DFT results

Formula; Space group; System; Theory; Remark; Total energy with respect to the ferromagnetically initialized calculation [meV per Cr atom]
CrO2S3Sb2; No. 139; alternating spin-up and spin-down (001) planes; HSE; doubtful: it includes the strain energy of another functional's geometry; 8.55